Computed values

According to r2SCAN meta-GGA, Ti4WCo5 (P4/mmm) has a n(Ti 3d) per atom summed over filled states of 2.9, a band center ε_3d − EF of occupied Ti states of -2.36 eV, a n(W 5d) per atom summed over filled states of 5.1, a band center ε_5d − EF of occupied W states of -3.15 eV, a n(Co 3d) per atom summed over filled states of 7.7 and a band center ε_3d − EF of occupied Co states of -2.81 eV.
At the HSE06+SOC level, the interface of Ge₀.₉₃₇₅Sn₀.₀₆₂₅ with Si₀.₅₉₃₇₅Ge₀.₄₀₆₂₅, coherently strained to (001)-oriented Si₀.₂₅Ge₀.₇₅ shows a band offset CBM(Si₀.₅₉₃₇₅Ge₀.₄₀₆₂₅) − CBM(Ge₀.₉₃₇₅Sn₀.₀₆₂₅) of -0.337 eV, a band offset VBM(Ge₀.₉₃₇₅Sn₀.₀₆₂₅) − VBM(Si₀.₅₉₃₇₅Ge₀.₄₀₆₂₅) of 0.589 eV, a calculated band gap Eg of Ge₀.₉₃₇₅Sn₀.₀₆₂₅ of 0.521 eV and a calculated band gap Eg of Si₀.₅₉₃₇₅Ge₀.₄₀₆₂₅ of 0.772 eV.
At the r2SCAN meta-GGA level, Gd-155 Mossbauer data on GdYCu₂O₄ (#164) shows a Gd isomer shift relative to the SmPd₃ source of 0.53 mm/s, a nuclear quadrupole coupling constant of gadolinium of 10.25 mm/s, an electric field gradient Vzz at Gd of 23.3 ×10²¹ V/m² and a η of the EFG at Gd of 0.00.
According to r²SCAN+U, MgV₅O₁₂ (#1) has a nearest-neighbour V–O distance of 1.63 Å and a nearest-neighbour Mg–O distance of 2.01 Å.
According to r²SCAN+rVV10, C₁₅H₁₃N₃O₂S (#2) has a convex hull distance ΔE_hull of 269 meV atom⁻¹, a cohesive energy of 5.04 eV per atom and a mass density of 1.49 g cm⁻³.
According to GGA-PBEsol, Rb₂HfCl₄Br₂ (#87) (remark: without LO-TO splitting) has a highest phonon wavenumber at q = 0 (without LO–TO splitting) of 308 cm-1.
According to HSE06 hybrid DFT, Ba₂InSbSe₅ (#36) has an electronic contribution to the dielectric constant of 7.46, a refr. index of 2.73, an optical birefringence of 0.366, an optical reflectivity at photon energies below Eg of 0.215 and an αe of 43.9 Å³ per formula unit.
At the r2SCAN meta-GGA level, In₂ZnN (#63) (uniaxially strained by +3% along [100]) shows an electronic density of states near the Fermi level (within about 0.2 eV) of 0.207 states/eV per atom, an E_strained − E_unstrained of 5.434 meV atom⁻¹ and a σ (uniaxial, tension positive) of 3.592 GPa.